First-principles data

[hybrid DFT (HSE06)] NiAu2Ga (Pmmm): calculated electronic band gap = 0.00 eV
[DFT (r2SCAN)] MgNi (P63/mmc): unscreened plasma energy of the conduction electrons = 3.78 eV, minimum Drude plasma frequency over polarization directions = 3.53 eV, energy of the lowest plasmon mode = 12.10 eV, LSPR quality factor −ε′/ε″ (λ = 633 nm) = 0.66, solar-weighted absorptance of an optically thick sample = 36 %, visible light transmittance of a 10 nm film = 33 %
[DFT (r2SCAN)] Li2SrOs2O7 (I4/mmm): electric field gradient Vzz at Li = 0.25 ×10²¹ V/m², lithium electric field gradient (EFG) asymmetry parameter = 0.01, abs(CQ) for Li = 0.239 MHz, Li NQR frequency ν_NQR (highest line) = 0.119 MHz, electric field gradient Vzz at Sr = 0.49 ×10²¹ V/m², strontium electric field gradient (EFG) asymmetry parameter = 0.11
[r2SCAN+D3(BJ)] Sn2S2SeTe (P3m1), +1% uniaxial strain along [1-100], other dimensions held (remark: without LO-TO splitting): highest phonon wavenumber at q = 0 (without LO–TO splitting) = 312 cm^-1
[DFT (r2SCAN)] LaNO4 (Pmmn) (remark: has imaginary modes): softest phonon mode frequency (negative if unstable) = -74 cm^-1, upper limit of the phonon spectrum = 1598 cm^-1, frequency of the uppermost LO branch as q → 0 = 1598 cm^-1
[GW (G₀W₀@r2SCAN)] Cu2GeSSe2 (Cmc21): calculated smallest direct gap = 0.490 eV
[r2SCAN+rVV10] Rb3Sb3Sn (Cm): V/N = 40.4 Å³/atom
[hybrid DFT (HSE06)] F8Ge2Si (C2/m): calculated direct gap Eg^dir = 6.20 eV, calculated Eg^SOC = 6.19 eV